{"formula": "CaY4ReIr2AlH24", "sg": "R3m", "case": "(11-20) surface", "xc": "r2SCAN", "surface ionization energy [eV]": 4.0}
{"formula": "tetragonal Ni3Sb4Sr2Zr", "sg": "P-4m2", "xc": "PBEsol", "volume [Å³/atom]": 22}
{"formula": "alpha-quartz germanium dioxide", "case": "N replacing O complexed with Y replacing Ge", "xc": "HSE06", "remark": "N_O–Y_Ge(+3) can rearrange into a lower defect; N_O–Y_Ge(+3) may not be converged; N_O–Y_Ge can rearrange into a lower defect; a lower state of N_O–Y_Ge(+3) may be missing; shallow levels aren't counted", "highest stable charge [e]": 3}
{"formula": "orthorhombic Au4S3Tl2", "sg": "Pmmn", "case": "neutral interstitial H atom, 36 atoms per supercell, pure elements as reference", "xc": "MACE-MPA-0 (machine-learned potential)", "formation energy [eV]": 0.3}